DFT results

HSE06 gives $\mathrm{N_{i}}$ in lanthanum-aluminum-oxygen glass (20 at.% La, 20 at.% Al and 60 at.% O) (mean over sites) (remark: this method failed its lab check; a learned potential made the glass) a (3−/2−) level relative to the valence band maximum of 2.83 eV, a (3−/2−) level's depth below the conduction band minimum of 2.44 eV, a (−/+) level relative to the valence band maximum of 2.45 eV, a (−/+) level's depth below the conduction band minimum of 2.81 eV, a (3−/−) level relative to the valence band maximum of 3.14 eV and a (3−/−) level's depth below the conduction band minimum of 2.13 eV.

r²SCAN+D3(BJ) predicts that SrCaAlTaO6 (space group F-43m) has a formation energy from the elements of -3.4 eV per atom.

r2SCAN gives LaCu2Zn4 (space group I4/mmm) a reflectivity at 450 nm of 66 %, a reflectivity at 550 nm of 59 %, a reflectivity at 633 nm of 60 % and a reflectivity at 650 nm of 61 %.

r²SCAN with spin–orbit coupling predicts that defect chalcopyrite HgGa$_2$Te$_4$ (remark: The undoped crystal's own electrons and holes change the coefficient by 10 μV/K or more up to 10¹⁸ per cm³ at 900 K, and the second set's often at heavier doping and lower temperature too. Those values hang on the gap, and on giving electrons and holes the same relaxation time. r2SCAN usually makes a gap too narrow. HSE06 gives these bands a gap of 1.25 eV) has an undoped Seebeck coefficient at 600 K in the density-of-states scattering model of -264 μV K⁻¹ and an undoped Seebeck coefficient at 900 K in the density-of-states scattering model of -278 μV K⁻¹.

r2SCAN gives MgZrSe$_2$ (space group P6$_3$/mmc, No. 194) a convex hull distance ΔE$_{hull}$ of 82 meV atom⁻¹, an energy of cohesion of 4.55 eV per atom and a theoretical density of 5.60 g/cc.

r²SCAN+U shifted to the HSE06 gap gives KMgMoF$_6$ (space group Imma, No. 74) a refractive index n$_a$ at 589 nm of 1.47, a refractive index along the b axis at 589 nm of 1.46 and a refractive index along the c axis at 589 nm of 1.45.

r2SCAN gives MgTiWO6 (space group P-31c) (remark: has imaginary modes) a most negative phonon frequency of -112 cm-1 and a phonon cutoff frequency of 814 cm-1.

r²SCAN+rVV10 predicts that Cs$_3$Dy$_2$YS$_6$ (space group C2/m, No. 12) has a mean atoms-in-molecules (AIM) basin volume for Cs of 34.8 Å³, a mean atoms-in-molecules (AIM) basin volume for Dy of 15.9 Å³, a mean atoms-in-molecules (AIM) basin volume for Y of 14.7 Å³ and a mean atoms-in-molecules (AIM) basin volume for S of 32.0 Å³.